Simulation summary

When CaZnNF (P4/nmm) is calculated with DFT (r2SCAN), the total magnetic moment is 0.00 μB/formula unit. When U2NiHgSn2 (P-6m2) is calculated with AM05 (remark: another spin order may be lower), the total magnetic moment is 4.57 μB/formula unit. We ran DFT (LDA) on Co6PtNi (P-6m2) and found that its net magnetic moment is 10.67 μB/formula unit. When Ca3Ga4O9 (Cmm2) is calculated with DFT (r2SCAN), the total spin moment per formula unit is 0.00 μB. We ran DFT (r2SCAN) on TaMo7Ge8Si8 (P4mm) and found that its total magnetic moment per formula unit is 0.00 Bohr magnetons. When Cu2O(SeO4) (C2/c) is calculated with r2SCAN+U, the net moment per formula unit is 0.00 μB. When Ba12H5I12F7 (P222) is calculated with hybrid DFT (HSE06), the total spin moment is 0.00 μB/formula unit. When Na4PdPtTe4 (Pmc21) is calculated with r2SCAN+rVV10, the total magnetic moment is 0.00 μB/formula unit. When Ag2AlGeSe4 (I-4) is calculated with r2SCAN+rVV10, the net moment is 0.73 μB/formula unit. When SrNiO3 (P63mc) is calculated with DFT (PBE), the total magnetic moment per formula unit is 0.00 Bohr magnetons. We ran DFT (r2SCAN) on Hf2CuN (P63/mmc) and found that its total magnetic moment per formula unit is 0.00 Bohr magnetons. We ran r2SCAN+rVV10 on BaTa2Se4 (Pbcn) and found that its magnetic moment is 0.00 μB/formula unit. We ran DFT (r2SCAN) on LiPtRhO4 (Imma) and found that its net magnetisation is 0.00 μB per formula unit. When L21 Pd2TiSn is calculated with DFT (PBE), the total magnetic moment per formula unit is 0.00 μB. When C3S2 (Cmce) is calculated with optB86b-vdW, the net magnetisation is 0.00 μB per formula unit. We ran DFT (PBEsol) on Hf3B5Bi (P-6m2) and found that its total magnetic moment is 0.00 μB/formula unit.